{"formula": "Fe-Ir compound FeIr2", "sg": "Cmcm", "xc": "r2SCAN", "elastic constant (C44) [GPa]": 78.3, "elastic constant (C55) [GPa]": 127, "elastic constant (C66) [GPa]": 141}
{"formula": "CuInSe2", "sg": "P-4m2", "case": "-3% biaxial strain in the (001) plane", "xc": "PET-OMAD-S+D3(BJ) (machine-learned potential)", "energy relative to the unstrained cell [meV/atom]": 7.393, "mean in-plane stress, positive in tension [GPa]": -1.737}
{"formula": "La-Rh-Cu-In compound La2Rh5Cu2In", "sg": "P4/mbm", "xc": "r2SCAN", "states at the Fermi level [per eV per atom]": 0.77}
{"formula": "ScTiCu4ZnAl", "sg": "P4/mmm", "xc": "r2SCAN", "nearest neighbours (Cu–Zn) [Å]": 2.57, "nearest neighbours (Ti–Cu) [Å]": 2.57, "nearest neighbours (Cu–Al) [Å]": 2.67, "nearest neighbours (Sc–Cu) [Å]": 2.67}